First-principles data

BaZn4Ge3 (space group P4/mmm) by r²SCAN → energy above hull 33 meV/atom, cohesive energy 2.71 eV/atom, states at Fermi level 0.22 per eV per atom, unenhanced Sommerfeld coefficient 4.08 mJ/(mol K²), density 6.39 g/cm³
Au2GeBi (space group Pmmn) by r²SCAN → energy above hull 60 meV/atom, cohesive energy 3.20 eV/atom, states at Fermi level 0.36 per eV per atom, unenhanced Sommerfeld coefficient 3.40 mJ/(mol K²), density 12.45 g/cm³, formation energy with spin-orbit coupling 0.063 eV/atom
PdYAs₂ (space group I4/mmm, #139) by r²SCAN → energy above hull 144 meV/atom, cohesive energy 4.43 eV/atom, states at Fermi level 0.64 per eV per atom, unenhanced Sommerfeld coefficient 6.00 mJ/(mol K²), density 7.27 g/cm³
BiAlAu₂ (space group R-3m, #166) by r²SCAN → energy above hull 107 meV/atom, cohesive energy 3.32 eV/atom, states at Fermi level 0.36 per eV per atom, unenhanced Sommerfeld coefficient 3.36 mJ/(mol K²), density 12.21 g/cm³, formation energy with spin-orbit coupling -0.131 eV/atom